First-principles data

We ran r2SCAN+rVV10 on LuSI (space group Pmmn) and found that its electrons per atom (filled shells, Lu 5d) is 1.9, its electrons per atom (filled shells, Lu 4f) is 14, its band centre from the valence band top (filled shells, Lu 4f) is -3.98 eV, its electrons per atom (filled shells, S 3p) is 4.7, its band centre from the valence band top (filled shells, S 3p) is -2.23 eV and its electrons per atom (filled shells, I 5p) is 5.3.
When C7H3Cl2NO4 (space group P-1) is calculated with r2SCAN+rVV10, the electrons per atom (filled shells, C 2p) is 2.5, the band centre from the valence band top (filled shells, C 2p) is -5.07 eV, the electrons per atom (filled shells, H 1s) is 0.6, the band centre from the valence band top (filled shells, H 1s) is -6.23 eV, the electrons per atom (filled shells, O 2p) is 4.5 and the band centre from the valence band top (filled shells, O 2p) is -3.73 eV.
We ran r²SCAN on Pt8Cu3B2 (space group C2/m, no. 12) and found that its electrons per atom (filled shells, Pt 5d) is 9.0, its band centre from the Fermi level (filled shells, Pt 5d) is -3.33 eV, its electrons per atom (filled shells, Cu 3d) is 9.7, its band centre from the Fermi level (filled shells, Cu 3d) is -2.53 eV, its electrons per atom (filled shells, B 2p) is 2.4 and its band centre from the Fermi level (filled shells, B 2p) is -5.39 eV.
When C11H18O3 (space group P2_1, no. 4) is calculated with r2SCAN+rVV10, the electrons per atom (filled shells, C 2p) is 2.9, the band centre from the valence band top (filled shells, C 2p) is -4.21 eV, the electrons per atom (filled shells, H 1s) is 0.7, the band centre from the valence band top (filled shells, H 1s) is -4.56 eV, the electrons per atom (filled shells, O 2p) is 4.6 and the band centre from the valence band top (filled shells, O 2p) is -3.76 eV.